PBEsol run on MgNbRuAl in F-43m finished: volume of the unit cell (Z = 4) = 244.5 Å³